DFT results

Task: estimate the r2SCAN+U+rVV10 result for Br12Mn3NaRb4 in Im-3m.
Answer: energy above the convex hull 27 meV/atom, DOS at E_F 0.25 per eV per atom, Sommerfeld constant without mass enhancement 11.6 mJ/(mol K²) and density 4.05 g cm⁻³

Q: What does r²SCAN give for BaPt5Sn2 in Immm?
A: The energy above the convex hull is 124 meV/atom, the cohesive energy is 5.16 eV per atom, the DOS at E_F is 0.57 per eV per atom, the Sommerfeld constant without mass enhancement is 10.72 mJ/(mol K²), the density is 13.68 g cm⁻³ and the heat of formation with spin-orbit effects included is -0.495 eV per atom.